First-principles data

Crystal & Symmetry & Method & Sizes of spin moments (with spin-orbit coupling, Mn) [μB] \\
\hline
K3Mn2SnBr9 & P-3m1 & r2SCAN+U+rVV10 & 4.49 \\